DFT results

Ti4Co5Ni [No. 123]
functional: GGA-PBE
remark: doubtful
net moment: 3.72 μB/formula unit

Co2PdNi [No. 187]
functional: GGA-PBEsol
remark: another spin order may be lower
total spin moment per formula unit: 4.33 μB

Ca5Sb3H [P63/mcm]
functional: GGA-PBE
total spin moment per formula unit: 0.00 μB

Al35O3N33 [No. 156]
functional: r2SCAN meta-GGA
total spin moment: 0.00 μB per formula unit

Sn2NiF6 [No. 147]
functional: GGA-PBEsol
remark: other calculations of this phase find no net moment
net magnetic moment per f.u.: 2.00 μB

LiPbInO4 [No. 74]
functional: HSE06 hybrid DFT
magnetic moment: 0.00 μB/formula unit

ilmenite CoTiO3
functional: BEEF-vdW
remark: in its own antiferromagnetic order
magnetic moment: 0.00 μB/formula unit

BaV6O11 [No. 194]
functional: optB88-vdW
magnetic moment: 10.00 μB per formula unit

PdGeTeO6 [No. 149]
functional: HSE06 hybrid DFT
magnetic moment per formula unit: 0.00 μB

Sr3Fe2O5 [Cmmm]
functional: r2SCAN meta-GGA
remark: other calculations of this phase find no net moment
total magnetic moment: 7.52 μB per formula unit

CsNb3O6 [No. 8]
functional: r2SCAN+rVV10
remark: the magnetic order is undecided
magnetic moment: 2.0 μB/formula unit

LiGa2AsS2 [No. 119]
functional: r2SCAN meta-GGA
net magnetic moment: 0.00 μB/formula unit

K2BaTl6 [No. 176]
functional: r2SCAN meta-GGA
net magnetic moment: 0.00 μB per formula unit

K2LiLuP2 [P-4m2]
functional: r2SCANh
magnetic moment: 0.00 μB/formula unit

BaAg2S2 [No. 141]
functional: r2SCAN meta-GGA
net magnetic moment: 0.00 μB per formula unit

Ge3Te4 [No. 166]
functional: optB88-vdW
net magnetic moment: 0.00 μB per formula unit

ZrWCoSi2 [No. 22]
functional: GGA-PBEsol
remark: another spin order may be lower
magnetic moment per formula unit: 1.17 μB

CaCuMnTe3 [No. 11]
functional: r2SCAN+rVV10
net magnetic moment: 4.16 μB/formula unit

Y3Zn4In2 [No. 12]
functional: r2SCAN meta-GGA
magnetic moment: 0.55 μB per formula unit

PdFe3 [No. 225]
functional: GGA-PBEsol
net magnetic moment: 8.71 μB per formula unit

LuGaO3 [No. 185]
functional: PBE0
magnetic moment per formula unit: 0.00 μB

DyV2O4 [I41md]
functional: r2SCAN+U
remark: 4f moments left out
total magnetic moment: 0.00 μB/formula unit

Ba2ZrRuO6 [No. 123]
functional: WC
remark: another spin order may be lower
net magnetic moment: 1.62 μB per formula unit

BiFe2CoO6 [No. 14]
functional: PBE+U
net magnetic moment per f.u.: 0.00 μB

Ba3EuTi4O10 [No. 139]
functional: HSE06 hybrid DFT
remark: another spin order may be lower
net magnetic moment: 7.31 μB per formula unit

Cs2MoBrCl5 [I4mm]
functional: r2SCAN+U+rVV10
total magnetic moment per formula unit: 0.00 μB

H2NiO2 [No. 12]
functional: rev-vdW-DF2
magnetic moment per formula unit: 0.00 μB

Eu2Co3Ge5 [Ibam]
functional: PBE+U
remark: another spin order may be lower
magnetic moment: 13.19 μB per formula unit

ZnInSnN3 [No. 21]
functional: r2SCAN+rVV10
total magnetic moment: 0.00 μB per formula unit

HoScTe [No. 129]
functional: r2SCAN+rVV10
remark: 4f moments left out; the magnetic order is undecided
magnetic moment: 0.00 μB per formula unit

CdZn4Te4S [No. 82]
functional: r2SCAN meta-GGA
net magnetic moment: 0.00 μB/formula unit

SrTi2H6 [Pnma]
functional: r2SCAN meta-GGA
net magnetic moment: 0.00 μB per formula unit